Calculated properties

Task: estimate the r²SCAN result for Ir2Ga9 intermetallic (space group #14).
Answer: mean Bader basin volume (Ir) 21.3 Å³ and mean Bader basin volume (Ga) 15.3 Å³

Q: What does MACE-MPA-0 (machine-learned potential) give for ordered Ge0.125Si0.875 (space group #25) (+1% [001] uniaxial strain)?
A: The energy relative to the unstrained cell is 0.541 meV/atom and the uniaxial stress, positive in tension is 0.844 GPa.

Q: What does r²SCAN give for BaInAlF6 (space group P3m1)?
A: The quadrupole coupling size (In) is 17.6 MHz, the highest NQR line (In) is 2.93 MHz, the field gradient Vzz (Al) is 0.40 ×10²¹ V/m², the field gradient's asymmetry (Al) is 0.00, the quadrupole coupling size (Al) is 1.43 MHz and the highest NQR line (Al) is 0.429 MHz.

Q: What does LDA give for AlGa2P2As (space group #164)?
A: The volume is 16.8 Å³ per atom.

Task: estimate the SevenNet-l3i5 (machine-learned potential) result for ZnAg2SiS4 (space group #82) (under biaxial strain of -1.5% in the (001) plane).
Answer: energy relative to the unstrained cell 1.837 meV/atom and mean in-plane stress, positive in tension -0.927 GPa

Q: What does r²SCAN+rVV10 give for amorphous Ta54Hf25Zr21 oxide (remark: a learned potential made the glass)?
A: The Cahill-Pohl minimum thermal conductivity at 300 K is 0.83 W/(m K), the Cahill-Pohl minimum thermal conductivity at high temperature is 0.90 W/(m K), the longitudinal speed of sound is 4.40 km/s and the transverse speed of sound is 2.31 km/s.

Q: What does a dielectric-dependent hybrid with spin–orbit coupling give for β-Ga0.75Al1.25O3/β-Ga1.25Al0.75O3 on a (−201) β-Al1.25In0.25Ga0.5O3 substrate?
A: The electron barrier from the first layer into the second is -0.471 eV, the theoretical first layer's gap is 6.499 eV and the theoretical second layer's gap is 5.869 eV.

Q: What does optPBE-vdW give for In2Cu2NiAuHf2 (space group #115)?
A: The volume is 17.2 Å³ per atom.

Q: What does GGA-PBEsol give for Cu2SiTe3 (space group #44)?
A: The density of states within about 0.2 eV of the Fermi level is 0.134 states/eV per atom, the shear modulus (Hill average) is 26.19 GPa, the Young's modulus (Hill average) is 68.84 GPa, the Poisson's ratio (Hill average) is 0.314, the longitudinal speed of sound in a polycrystal is 4.061 km/s and the transverse speed of sound in a polycrystal is 2.114 km/s.

Task: estimate the r²SCAN result for Pd2Sn8Sb (palladium tin antimonide) (space group #1).
Answer: states at the Fermi level 0.36 per eV per atom

Q: What does DD-RSH-CAM give for a substitutional Mg impurity at the Y site in LaYTe3 (lanthanum yttrium telluride) (space group #63)?
A: The transition level above valence band (0/-1) is 0.02 eV and the transition level below conduction band (0/-1) is 0.59 eV.

Task: estimate the r²SCAN result for Al4S2TeSe3 (space group P1).
Answer: density 3.461 g/cm³, mean distance to the nearest neighbour 2.305 Å, lattice constant a 6.688 Å, lattice constant b 6.784 Å, lattice constant c 6.909 Å and mean distance from Se to its 3 nearest neighbours 2.444 Å

Q: What does r²SCAN give for Sc6Ir5Sn intermetallic (space group #71)?
A: The absorption of a small sphere in water (400 to 700 nm) is 21 μm²/μm³ and the absorption of a small sphere in water (700 to 1350 nm) is 4.7 μm²/μm³.

Q: What does r²SCAN give for Sc3TaO7 (scandium tantalum oxide) (space group #20)?
A: The energy above hull is 95 meV/atom, the cohesive energy is 7.19 eV/atom, the density is 5.55 g/cm³ and the formation energy with spin-orbit coupling is -3.557 eV/atom.

Q: What does r²SCAN+rVV10 give for a film of monoclinic HfO2(10-1) on cubic Mo(110) (remark: an idealized interface; this method failed its lab check)?
A: The inverse interface capacitance with frozen ions is -0.9 m²/F and the added equivalent oxide thickness with frozen ions is -0.3 Å.

Q: What does r²SCAN give for Li2PaNpN4 (lithium protactinium neptunium nitride) (space group #119)?
A: The hole mass (in the ab plane) is 3.0 m_e and the hole mass (along c) is 3.4 m_e.

Q: What does CHGNet 0.3.0 (machine-learned potential) give for NiRhF6 (nickel rhodium fluoride) (space group #148)?
A: The volume is 12.7 Å³ per atom.

Task: estimate the HSE result for Al on Ga's site next to Si on Ga's site in β-Ga2O3 (space group C2/m).
Answer: binding energy (positive if they attract) (Fermi level at the host's own trapped hole's level) 0.00 eV, binding energy (positive if they attract) (Fermi level at mid-gap) 0.00 eV, binding energy (positive if they attract) (Fermi level at the conduction band's bottom) 0.00 eV and binding energy (positive if they attract) (between neutral defects) 0.00 eV

Q: What does r²SCAN+rVV10 give for AgYP2S6 (space group #163)?
A: The bulk modulus is 28 GPa.

Task: estimate the HISS result for Mo4Ti4C3N (space group #107).
Answer: volume 12.0 Å³ per atom

Q: What does MS-B86bl give for MoAu5 intermetallic (space group #189)?
A: The density of states within about 0.2 eV of the Fermi level is 0.324 states/eV per atom, the spin polarisation near the Fermi level is -11.76 % and the largest spin moment on one atom is 0.851 μB.

Q: What does r²SCAN give for YRu2RhGa4 (space group R-3m)?
A: The resistivity times mean free path along worst axis is 51.9 ×10⁻¹⁶ Ω m².

Q: What does r²SCAN give for the (10-1) surface of Ca3Ge2As4 (space group P21/c) (ending in Ge over Ge and CaAs2)?
A: The outer atoms move out from slab middle (Ge) is -0.64 Å.

Task: estimate the HSE result for Li5WBr8 (space group Cmmm).
Answer: sizes of the largest moments within atomic spheres (W) 2.05 μB